Calculated properties

Task: estimate the r2SCAN result for neutral V(O) in lithium cobalt tin oxide (Li₂CoSn₃O₈) (space group R3̄m).
Answer: change in net magnetic moment per vacancy 0.00 μ_B

Task: estimate the r2SCAN result for neutral V(Si) in Si₂AsH₄ (space group R3̄).
Answer: change in net magnetic moment per vacancy 0.00 μ_B

Task: estimate the r2SCAN result for a neutral Cu vacancy in Cu2B2O3I2 (space group C2).
Answer: change in net magnetic moment per vacancy 0.00 μ_B

Task: estimate the r2SCAN result for neutral V(W) in yttrium tantalum tungsten oxide (Y₅TaWO₁₂) (space group P1̄).
Answer: change in net magnetic moment per vacancy 0.00 μ_B

Task: estimate the r2SCAN result for neutral V(O) in magnesium zinc oxide (Mg₃ZnO₄) (space group Pm3̄m).
Answer: change in net magnetic moment per vacancy 0.00 μ_B

Q: What does r2SCAN give for neutral V(Be) in chalcopyrite BeSnP₂?
A: The change in net magnetic moment per vacancy is 0.00 μ_B.

Task: estimate the r2SCAN result for neutral V(La) in calcium lanthanum hydride (Ca₃LaH₉) (space group Cm).
Answer: change in net magnetic moment per vacancy 0.00 μ_B

Q: What does r2SCAN give for neutral V(Zn) in intermetallic Sc₂AgZn (space group Fm3̄m)?
A: The change in net magnetic moment per vacancy is 0.00 μ_B.

Q: What does r²SCAN+rVV10 give for a neutral Ti vacancy in PbTi3O7 (space group P21/m)?
A: The change in net magnetic moment per vacancy is 2 μ_B.

Q: What does r2SCAN give for neutral V(Be) in potassium beryllium oxide (K₄Be₃O₅) (space group C2/c)?
A: The change in net magnetic moment per vacancy is 0.00 μ_B.

Task: estimate the r2SCAN result for neutral V(Ga) in barium gallium arsenide (BaGa₂As₂) (space group P2₁/c).
Answer: change in net magnetic moment per vacancy 1 μ_B